Calculated properties

With r2SCAN+rVV10, we obtain for monoclinic RbNa2Nb3O9 [Cm] a unit-cell volume (Z = 2) of 381.6 Å³.

Calculations on Nb4PdAg [Cmmm] with hybrid DFT (HSE06) yield a unit cell volume of 203.8 Å³ and a number of atoms in the cell of 12.

Calculations on monoclinic WPd2Se6 [C2/m] with rVV10 yield a conventional cell volume of 392.5 Å³ and a number of formula units Z of 2.

With DFT-PBEsol, we obtain for orthorhombic Sr2Sn [Pnma] a conventional cell volume of 438.9 Å³ and a number of atoms in the cell of 12.

With SevenNet-0 (machine-learned potential), we obtain for monoclinic Sn3PbO8 [Pm] a volume of the conventional unit cell (Z = 1) of 151.3 Å³ and a volume per atom of 12.61 Å³.

With DFT-PBEsol, we obtain for α-USi2 a conventional cell volume of 207.1 Å³ and a number of formula units Z of 4.

With DFT (r2SCAN), we obtain for Pd2MnGa [I4/mmm] a cell volume (8 atoms) of 117.0 Å³ and a volume per atom of 14.62 Å³.

Calculations on rhombohedral K2ClI [R-3m] with PET-MAD-S 1.6 (machine-learned potential) yield a cell volume (hexagonal axes, 12 atoms) of 445.1 Å³.

Calculations on cubic MgYCo4 [F-43m] with HSE12s (remark: doubtful) yield a cell volume V of 414.4 Å³ and a number of formula units Z of 4.

With DFT-PBE, we obtain for tetragonal TaW3 [P4/mmm] a conventional cell volume (Z = 1) of 66.28 Å³.

With DFT-PBE, we obtain for orthorhombic CaSnO2Se [Amm2] a conventional cell volume of 181.5 Å³ and a number of formula units Z of 2.

With DFT (r2SCAN), we obtain for tetragonal Ta2CrRu5B2 [P4/mbm] a volume of the unit cell (Z = 2) of 253.8 Å³.

Calculations on cubic antiperovskite Ca3SiO with DFT-PBEsol yield a unit-cell volume of 101.5 Å³ and a number of atoms in the cell of 5.

Calculations on orthorhombic Ag2Mo3O10 [Fmm2] with DFT (r2SCAN) yield a volume of the unit cell (Z = 4) of 751.2 Å³.

Calculations on orthorhombic Al4Co4Ni4Cu3Ag [Immm] with MACE-MPA-0 (machine-learned potential) yield a unit cell volume of 384.2 Å³ and a number of formula units Z of 2.

Calculations on tetragonal ScMgPt2Al [I-4m2] with DFT-PBEsol yield a unit-cell volume (10 atoms) of 176.0 Å³ and a volume per atom of 17.60 Å³.

With PET-OMat-S (machine-learned potential), we obtain for tetragonal Zr2Si2TeSe [P4mm] a unit cell volume of 125.1 Å³ and a number of formula units Z of 1.

Calculations on trigonal FeVTe2 [P-3m1] with hybrid DFT (HSE06) yield a unit-cell volume of 92.84 Å³, a number of formula units Z of 1 and a volume per atom of 23.21 Å³.

Calculations on monoclinic Ta2WPtGe4 [Pm] with PET-OMat-S (machine-learned potential) yield a volume of the unit cell (Z = 1) of 132.0 Å³ and a volume per atom of 16.50 Å³.

Calculations on Hf4CN [I41md] with DFT (r2SCAN) yield a unit cell volume of 379.0 Å³ and a number of atoms in the cell of 24.

Calculations on monoclinic HgSbP [C2] with r2SCAN+rVV10 yield a unit cell volume of 313.4 Å³, a number of formula units Z of 4 and a volume per atom of 26.12 Å³.

Calculations on beta-TiBr3 [P6_3/mcm] with r2SCAN+rVV10 yield a volume of the conventional unit cell (Z = 2) of 225.9 Å³.

Calculations on monoclinic PdPtBr4 [C2/c] with r2SCAN+rVV10 yield a unit-cell volume (24 atoms) of 610.3 Å³ and a volume per atom of 25.43 Å³.

With PET-OMAD-S (machine-learned potential), we obtain for monoclinic YScAlN3 [Cm] a unit cell volume (Z = 4) of 270.0 Å³.